Calculated properties

Task: estimate the r2SCAN result for BaYON (Pca2<sub>1</sub>, orthorhombic).
Answer: avg. Bader charge (Ba) 1.44 e, avg. Bader charge (Y) 1.98 e, avg. Bader charge (O) -1.48 e and avg. Bader charge (N) -1.94 e

Task: estimate the r2SCAN result for TaWAl<sub>6</sub> (P4/mmm, tetragonal).
Answer: avg. Bader charge (Ta) -1.34 e, avg. Bader charge (W) -3.73 e and avg. Bader charge (Al) 0.85 e

Task: estimate the r2SCAN result for PdPtAl (P63/mmc).
Answer: avg. Bader charge (Pd) -1.08 e, avg. Bader charge (Pt) -0.94 e and avg. Bader charge (Al) 2.02 e

Task: estimate the r²SCAN+rVV10 result for RbBaAlTe<sub>3</sub> (Cmcm, orthorhombic).
Answer: avg. Bader charge (Rb) 0.80 e, avg. Bader charge (Ba) 1.41 e, avg. Bader charge (Al) 1.88 e and avg. Bader charge (Te) -1.36 e

Task: estimate the r2SCAN result for ScZrW<sub>4</sub> (F-43m, cubic).
Answer: avg. Bader charge (Sc) 1.58 e, avg. Bader charge (Zr) 1.47 e and avg. Bader charge (W) -0.76 e

Q: What does r2SCAN give for YScCuZn (F-43m)?
A: The avg. Bader charge (Y) is 1.52 e, the avg. Bader charge (Sc) is 1.45 e, the avg. Bader charge (Cu) is -1.52 e and the avg. Bader charge (Zn) is -1.46 e.

Q: What does r2SCAN give for TiFe14Ga (Cmmm)?
A: The avg. Bader charge (Ti) is 1.21 e, the avg. Bader charge (Fe) is -0.07 e and the avg. Bader charge (Ga) is -0.23 e.

Task: estimate the r²SCAN+rVV10 result for Fr<sub>2</sub>PbCl<sub>4</sub> (I4/mmm, tetragonal).
Answer: avg. Bader charge (Fr) 0.89 e, avg. Bader charge (Pb) 1.30 e and avg. Bader charge (Cl) -0.77 e

Q: What does r²SCAN+rVV10 give for Ba2Ga (I4/mmm)?
A: The avg. Bader charge (Ba) is 0.83 e and the avg. Bader charge (Ga) is -1.67 e.

Q: What does r²SCAN+rVV10 give for InSeCl (P2<sub>1</sub>/c, monoclinic)?
A: The avg. Bader charge (In) is 1.36 e, the avg. Bader charge (Se) is -0.69 e and the avg. Bader charge (Cl) is -0.67 e.

Task: estimate the r2SCAN result for Ca<sub>3</sub>Ir<sub>4</sub>Ga<sub>4</sub> (I-43m, cubic).
Answer: avg. Bader charge (Ca) 1.43 e, avg. Bader charge (Ir) -1.23 e and avg. Bader charge (Ga) 0.16 e

Task: estimate the r²SCAN+rVV10 result for C15H13ClN2O2 (Cc).
Answer: avg. Bader charge (C) 0.18 e, avg. Bader charge (H) 0.13 e, avg. Bader charge (O) -1.22 e, avg. Bader charge (N) -0.84 e and avg. Bader charge (Cl) -0.26 e

Task: estimate the r2SCAN result for Ba<sub>3</sub>Ca<sub>2</sub>Si<sub>2</sub>N<sub>6</sub> (C2/c, monoclinic).
Answer: avg. Bader charge (Ba) 1.38 e, avg. Bader charge (Ca) 1.46 e, avg. Bader charge (Si) 3.07 e and avg. Bader charge (N) -2.20 e

Task: estimate the r²SCAN+rVV10 result for BaSnS<sub>3</sub> (Pnma, orthorhombic).
Answer: avg. Bader charge (Ba) 1.48 e, avg. Bader charge (Sn) 1.68 e and avg. Bader charge (S) -1.05 e

Q: What does r²SCAN+U give for Ca3Cr2O7 (I4/mmm)?
A: The avg. Bader charge (Ca) is 1.61 e, the avg. Bader charge (Cr) is 2.08 e and the avg. Bader charge (O) is -1.28 e.

Q: What does r2SCAN give for Sc<sub>5</sub>IrGa<sub>4</sub> (P4/mmm, tetragonal)?
A: The avg. Bader charge (Sc) is 1.44 e, the avg. Bader charge (Ir) is -1.95 e and the avg. Bader charge (Ga) is -1.31 e.

Task: estimate the r2SCAN result for Ca<sub>2</sub>PF (Pmmn, orthorhombic).
Answer: avg. Bader charge (Ca) 1.48 e, avg. Bader charge (P) -2.08 e and avg. Bader charge (F) -0.88 e

Task: estimate the r2SCAN result for Ti3CrIn2C2 (P3m1).
Answer: avg. Bader charge (Ti) 1.48 e, avg. Bader charge (Cr) 1.00 e, avg. Bader charge (In) -0.72 e and avg. Bader charge (C) -2.00 e

Q: What does r2SCAN give for Ti2CrIr (P4/mmm)?
A: The avg. Bader charge (Ti) is 1.30 e, the avg. Bader charge (Cr) is -0.39 e and the avg. Bader charge (Ir) is -2.22 e.

Q: What does r²SCAN+rVV10 give for C11H14N4O9Zn (P-1)?
A: The avg. Bader charge (Zn) is 1.36 e, the avg. Bader charge (C) is 0.71 e, the avg. Bader charge (O) is -1.26 e, the avg. Bader charge (N) is -1.09 e and the avg. Bader charge (H) is 0.47 e.

Task: estimate the r2SCAN result for Mg<sub>4</sub>HfPt<sub>15</sub> (P4/mmm, tetragonal).
Answer: avg. Bader charge (Mg) 1.66 e, avg. Bader charge (Hf) 2.00 e and avg. Bader charge (Pt) -0.58 e

Task: estimate the r2SCAN result for ScTaNb4 (P-1).
Answer: avg. Bader charge (Sc) 1.28 e, avg. Bader charge (Ta) -0.27 e and avg. Bader charge (Nb) -0.25 e

Q: What does r2SCAN give for Mg<sub>4</sub>Rh<sub>2</sub>GaAl (P-6m2, hexagonal)?
A: The avg. Bader charge (Mg) is 1.50 e, the avg. Bader charge (Rh) is -3.44 e, the avg. Bader charge (Ga) is -0.28 e and the avg. Bader charge (Al) is 1.17 e.

Task: estimate the r²SCAN+rVV10 result for K<sub>2</sub>SrMgBi<sub>2</sub> (Pmc2<sub>1</sub>, orthorhombic).
Answer: avg. Bader charge (K) 0.72 e, avg. Bader charge (Sr) 1.38 e, avg. Bader charge (Mg) 1.42 e and avg. Bader charge (Bi) -2.12 e

Task: estimate the r2SCAN result for orthorhombic AgHf4N2 (Cmcm, #63).
Answer: avg. Bader charge (Hf) 1.48 e, avg. Bader charge (Ag) -1.87 e and avg. Bader charge (N) -2.02 e

Task: estimate the r2SCAN result for Mg<sub>6</sub>Ir<sub>11</sub>B<sub>5</sub> (Pmm2, orthorhombic).
Answer: avg. Bader charge (Mg) 1.63 e, avg. Bader charge (Ir) -0.97 e and avg. Bader charge (B) 0.17 e

Task: estimate the r²SCAN+rVV10 result for Cs5Ga3Se7 (C2/m).
Answer: avg. Bader charge (Cs) 0.80 e, avg. Bader charge (Ga) 1.06 e and avg. Bader charge (Se) -1.02 e

Task: estimate the r2SCAN result for ZrPdPtZn (F-43m, cubic).
Answer: avg. Bader charge (Zr) 1.83 e, avg. Bader charge (Pd) -0.77 e, avg. Bader charge (Pt) -1.41 e and avg. Bader charge (Zn) 0.34 e

Task: estimate the r2SCAN result for Sr2Pt3ZnAs4 (P-4m2).
Answer: avg. Bader charge (Sr) 1.44 e, avg. Bader charge (Pt) -0.79 e, avg. Bader charge (Zn) 0.48 e and avg. Bader charge (As) -0.25 e

Task: estimate the r²SCAN+rVV10 result for Tl<sub>2</sub>PtBrCl<sub>5</sub> (I4mm, tetragonal).
Answer: avg. Bader charge (Tl) 0.78 e, avg. Bader charge (Pt) 1.00 e, avg. Bader charge (Br) -0.31 e and avg. Bader charge (Cl) -0.45 e

Task: estimate the r2SCAN result for YTi<sub>2</sub> (Cmcm, orthorhombic).
Answer: avg. Bader charge (Y) 1.16 e and avg. Bader charge (Ti) -0.58 e

Q: What does r2SCAN give for Zr<sub>4</sub>InC<sub>2</sub>S (P-6m2, hexagonal)?
A: The avg. Bader charge (Zr) is 1.70 e, the avg. Bader charge (In) is -0.96 e, the avg. Bader charge (C) is -2.23 e and the avg. Bader charge (S) is -1.40 e.